Al$_{3}$Ti$_{2}$Mg [Cmmm]; r2SCAN; unit cell volume: 198.2 Å³; number of formula units Z: 2
CaICl [P2$_{1}$/c]; r²SCAN+rVV10; unit cell volume (Z = 4): 424.6 Å³; volume per atom: 35.38 Å³
AlPtLa [Pnma]; r2SCAN; unit cell volume (12 atoms): 260.6 Å³; volume per atom: 21.72 Å³
Bi$_{2}$OSe$_{2}$ [Cmc2$_{1}$]; r2SCAN; unit cell volume: 502.4 Å³; number of atoms in the cell: 20
AuSbF$_{6}$ [R-3]; BLYP; unit cell volume (hexagonal axes, Z = 3): 449.4 Å³
TaK$_{3}$Se$_{4}$ [I-43m]; r2SCAN; unit cell volume: 520.2 Å³; number of atoms in the cell: 16
SnTe$_{3}$ [P4/mmm]; r²SCAN+rVV10; unit cell volume: 127.2 Å³; number of atoms in the cell: 4; volume per atom: 31.80 Å³
ZnNi$_{4}$Sc [F-43m]; r2SCAN; unit cell volume (Z = 4): 299.0 Å³
In$_{5}$N$_{2}$P$_{2}$As [I-4m2]; PBEsol; unit cell volume: 429.1 Å³; number of formula units Z: 2
NiSc [Cmcm]; SevenNet-l3i5 (machine-learned potential); unit cell volume: 133.5 Å³; number of atoms in the cell: 8
AlIn$_{3}$P$_{3}$Sb [R3m]; BEEF-vdW; unit cell volume (hexagonal axes): 661.3 Å³; number of formula units Z: 3
InAuHf [F-43m]; PBEsol; unit cell volume (12 atoms): 261.1 Å³